Calculated properties

formula	symmetry	functional	result
V3Nb2	R-3m	BEEF-vdW	cell volume V (hexagonal axes, Z = 3) 231.6 Å³
LiCaPdAgSb2	R3m	r2SCAN+rVV10	unit cell volume (hexagonal axes, 18 atoms) 409.7 Å³
rock-salt CaS	Fm-3m	GGA-PBEsol	conventional cell volume (Z = 4) 178.6 Å³
Zr2Sn	I4/mmm	PET-OMAD-S (machine-learned potential)	unit cell volume 130.9 Å³; number of formula units Z 2
CaB4O7	Pnma	r²SCAN	volume of the conventional unit cell 386.9 Å³; number of atoms in the cell 48
Cu3NiO6	C2	r2SCAN+U	unit cell volume 198.0 Å³; number of formula units Z 2
Ta3Nb5N8	P3m1	PET-OMat-S (machine-learned potential)	volume of the unit cell (16 atoms) 176.8 Å³
SrCaAl2O5	Cm	HSE	volume of the unit cell (36 atoms) 429.0 Å³
Fe4BAs2	I4/mcm	r²SCAN	cell volume V 341.9 Å³; number of formula units Z 4
chalcopyrite MgSiAs2	-	TPSS	unit cell volume (16 atoms) 380.7 Å³
RbSnSb	R3m	WC	volume of the unit cell (hexagonal axes, Z = 3) 343.3 Å³
Hf2SnC MAX phase	-	r2SCAN0	volume of the conventional unit cell (8 atoms) 137.4 Å³; volume per atom 17.18 Å³
NaH	Fm-3m	PET-OMAD-S (machine-learned potential)	unit cell volume 110.3 Å³; number of formula units Z 4; volume per atom 13.79 Å³
LaNi2Sb2	I4/mmm	r²SCAN	volume of the conventional unit cell 206.1 Å³; number of formula units Z 2
Hg2Ni3O8	C2/m	r2SCAN+U+rVV10	conventional cell volume (Z = 2) 285.7 Å³
Zr2NbWS8	Imm2	HSE06+D3(BJ)	volume of the unit cell (Z = 2) 462.5 Å³
BiCu2I2	P-3m1	r2SCAN+rVV10	unit-cell volume (10 atoms) 290.5 Å³
Rb2ZrClI2Br3	Fmm2	LDA	cell volume (36 atoms) 1183 Å³; volume per atom 32.85 Å³
CaMg2Sb2	P-3m1	PET-OMAD-S (machine-learned potential)	cell volume 138.4 Å³; number of atoms in the cell 5
Ti5Al3	Cmmm	PET-OMAD-S (machine-learned potential)	unit cell volume (16 atoms) 256.2 Å³
PdAg2Sn4	R-3m	SevenNet-0 (machine-learned potential)	unit cell volume (hexagonal axes) 505.5 Å³; number of atoms in the cell 21
beta-Zr2N2S	-	r²SCAN	unit cell volume (Z = 2) 145.9 Å³
TaNbRu3Co3	P-4m2	r²SCAN	volume of the unit cell (Z = 1) 105.6 Å³
rock salt PuS	-	MACE-MPA-0 (machine-learned potential)	volume of the conventional unit cell (Z = 4) 175.6 Å³
CuHg2GaSe4	I-42m	r2SCAN+rVV10	cell volume 400.6 Å³; number of formula units Z 2
NiInO3	P63/mmc	r²SCAN	unit cell volume (10 atoms) 111.3 Å³
BaMg3Te4	Pm-3m	r²SCAN	conventional cell volume (8 atoms) 256.2 Å³; volume per atom 32.03 Å³
Gd3CuSi3	Imm2	r²SCAN	cell volume 294.6 Å³; number of atoms in the cell 14
LaYO3	P3m1	GGA-PBEsol	unit-cell volume 73.32 Å³; number of atoms in the cell 5
ordered W0.5Mo0.5SSe	Pm	r2SCAN+D3(BJ)	volume of the unit cell (12 atoms) 231.3 Å³
Tl2Te	Fm-3m	HSE	volume of the conventional unit cell 492.2 Å³; number of atoms in the cell 12
NbMnN	I-4m2	GGA-PBE	unit cell volume 148.5 Å³; number of formula units Z 4